compound & symmetry & system & functional & result & measured \\
\hline
Sn2AuRb3O3 & P-3m1, trigonal & - & DD-r²SCANH with spin-orbit coupling & computed energy gap 2.29 eV & - \\
PbGe2Br3Cl3 & P3, trigonal & - & r²SCAN+rVV10 & total (electronic + ionic) dielectric constant 25.4 & - \\
γ-tin difluoride & P4_12_12, tetragonal & - & r²SCAN+rVV10, an upper bound & stabilisation energy of the polar phase relative to the non-polar reference 0.0 meV per atom; polarisation reversal barrier 0.0 meV per atom & - \\
Ni9H & P-3m1, trigonal & u: 3.0, double counting: fixed, kelvin: 600 & PBEsol+DMFT at 600 K with U = 3 eV and a fixed double counting & proportion of states on the magnetic ions at the poorer edge of the DMFT band gap, defined as 0 if the gap is absent or set by a broad band 0.0 % & - \\
AlB2-type gadolinium diboride & - & - & PBE & largest atomic magnetic moment 6.93 μB; net magnetization 0.00 T; absolute spin polarisation at the Fermi level 0.0 %; energetic preference for ferromagnetism over the lowest-lying alternative ordering -2 meV per magnetic atom & - \\
RbInSi2S6 & P32 & - & r²SCAN+rVV10 & formation enthalpy -0.97 eV/atom & - \\
PbGeF6 & R-3, rhombohedral & - & HSE06 & computed energy gap 6.75 eV & - \\
vacancy-ordered double perovskite Rb2HfBr6 & Fm-3m & - & HSE06 & computed min. direct gap 4.27 eV & - \\
cubic aluminium arsenide & - & - & PET-OMAD-S (machine-learned potential) & Vickers hardness (empirical model) 5.518 GPa; longitudinal sound speed in the polycrystalline material 5.607 km s⁻¹; isotropic aggregate VS 3.145 km s⁻¹; Debye temperature from elastic constants 366.9 K & Knoop hardness 505 kgf/mm² (zincblende, 300 K), longitudinal speed of sound 5.7 km/s (approximate, derived from GaAs/AlAs superlattice line frequencies with elastic model, along growth axis, Raman folded acoustic phonons), Debye temperature 417 K (sphalerite) \\
lithium borofluoride & I-4, tetragonal & temperature: 300 & PET-MAD, anharmonic (SCPH), on a structure that the potential relaxed and DFT didn't & static frequency of the softest supercell mode at 300 K from SCPH with an MLIP -16 cm-1; SCPH static frequency of the lowest cell-doubling phonon at 300 K with an MLIP -16 cm-1; static frequency of the lowest Γ-point optical phonon, if polar, at 300 K from SCPH with a machine-learned potential 46 cm-1; anharmonicity metric σA (MLFF-based SCPH, T = 300 K) 0.37 & - \\
technetium(IV) oxide & P4_2/mnm, tetragonal & - & r²SCAN & total magnetic moment per atom 0.00 μB per atom & - \\
WVRbCl6 & Cm, monoclinic & - & r²SCAN+U+rVV10 & total magnetic moment per atom 0.00 μB per atom & - \\
Be5Ni & F-43m, cubic & - & PBE & total magnetic moment per atom 0.00 μB per atom & - \\
CoFe3W2 & P6_3/mmc, hexagonal & - & PBEsol & formation enthalpy -0.07 eV/atom & - \\
ordered W0.5Mo0.5S2 & Cm, monoclinic & sheet, 1 layer & PBE+D3(BJ) & energy of cleavage 0.54 J/m^2 & - \\
ordered Cd0.5Zn0.5Se0.5S0.5 & Pmm2, orthorhombic & - & HSE06 & total magnetic moment per atom 0.00 μB per atom & - \\